First-principles data

r2SCAN+rVV10 predicts that HgTa2S4 (R32, No. 155) has a sliding barrier ΔE_slide of 0.27 meV Å⁻² and an interlayer sliding barrier (at the harder gap if there are two) of 0.27 meV Å⁻².